| Compound | Symmetry | Theory | Remark | ΔE_mix vs. I4̄m2 KS₈ and I4̄m2 KSe₈ [meV/atom] |
|---|---|---|---|---|
| KSe₄S₄ | No. 82 | r2SCAN | doubtful: the cell and its end members may not have kept one structure | 22.54 |